Cu6Sn5 (C2/c) by r2SCAN0 -> unit cell volume 770.4 Å³, number of formula units Z 4
PdCdSi (Fmmm) by PBEsol -> unit-cell volume 400.2 Å³, number of atoms in the cell 24
ordered ZnS0.25Se0.25Te0.5 (R3m) by MACE-MPA-0 (machine-learned potential) -> unit cell volume (hexagonal axes) 622.4 Å³, number of atoms in the cell 24
Po<sub>2</sub>Rb<sub>2</sub>Sn (Ibam) by optB88-vdW -> unit cell volume 958.5 Å³, number of formula units Z 4, volume per atom 47.93 Å³
Ga<sub>2</sub>NbNi<sub>2</sub>Zr (P-62m) by r²SCAN -> unit cell volume (18 atoms) 268.6 Å³
MgMn<sub>8</sub>Ta<sub>3</sub> (P3m1) by MACE-MPA-0 (machine-learned potential) -> volume of the conventional unit cell (12 atoms) 157.3 Å³, volume per atom 13.11 Å³
P<sub>3</sub>Re (Pnma) by r²SCAN -> volume of the unit cell (Z = 4) 248.3 Å³
Ag<sub>3</sub>O<sub>4</sub>P (R3c) by MACE-MPA-0 (machine-learned potential) -> cell volume (hexagonal axes) 697.3 Å³, number of atoms in the cell 48